We ran r2SCAN+rVV10 on KBrCl (C2/m) and found that its shear modulus is 6.5 GPa, its Young's modulus is 17.1 GPa, its Poisson ratio is 0.31, its density is 2.61 g/cm³, its hydrostatic bulk modulus is 14.9 GPa and its universal anisotropy index is 5.5.
When Sr2CaF7 (C2/m) is calculated with r2SCAN, the nearest neighbours (Ca–F) is 2.30 Å, the nearest neighbours (F–F) is 2.43 Å and the nearest neighbours (Sr–F) is 2.48 Å.
When substitutional fluorine on the sulfur site in AgBiSCl2 (Cmcm) is calculated with r2SCAN with HSE06 band edges, the zero phonon line (hole capture at charge 0) is 1.55 eV, the relaxation energy (hole capture at charge 0) is 1.00 eV, the mean phonon energy (hole capture at charge 0) is 14 meV, the lower bound on the Huang Rhys factor (hole capture at charge 0) is 69.4, the classical barrier to nonradiative capture (hole capture at charge 0) is 0.08 eV and the emission peak if radiative (hole capture at charge 0) is 0.56 eV.
When SrPuGe (P4/nmm) is calculated with r2SCAN, the unscreened plasma energy of free electrons is 1.78 eV, the least unscreened plasma energy over polarisations is 1.00 eV, the lowest plasmon is 12.41 eV, the sunlight absorbed by an opaque piece is 57 %, the daylight through a 10 nm film is 31 % and the width of hyperbolic range is 0.00 eV.
When FrCuUS3 (Cmcm) is calculated with r2SCAN+rVV10, the energy above hull is 0.0 meV/atom, the density is 6.41 g/cm³ and the formation energy with spin-orbit coupling is -1.482 eV/atom.
When CsTl2Cu2F7 (Immm) is calculated with r2SCAN, the volume is 16 Å³ per atom.
We ran r2SCAN+U on ZnFe2(SeO3)4 (Pc) and found that its nearest neighbours (Se–O) is 1.67 Å, its nearest neighbours (Fe–O) is 1.95 Å and its nearest neighbours (Zn–O) is 1.99 Å.
When CaLaFeSnO6 (Pc) is calculated with r2SCAN+U, the mean spins with what they induce (Fe) is 5 μB.
We ran r2SCAN on the (11-20) face of Ti6SiAs2 (P-62m) (terminated by 2 Ti over SiAs2) and found that its work function is 3.1 eV.
We ran r2SCAN+rVV10 shifted to the HSE06 gap on Sr2CeThP4 (P2/m) and found that its computed onset above band gap is 0.12 eV, its onset of direct absorption at 10 per μm is 1.31 eV, its direct absorption at 589 nm is 30 per μm and its efficiency of an ideal solar cell 0.5 μm thick by direct absorption is 28.9 %.
We ran DD-r2SCANH on Rb2TaSBr5 (I4mm) (in the unit cell of Cs2TaSBr5) and found that its computed band gap is 4.2 eV.
When ScAsO3 (R3m) is calculated with mTASK (remark: doubtful), the hole mass (harmonic mean over directions) is 2.917 m_e.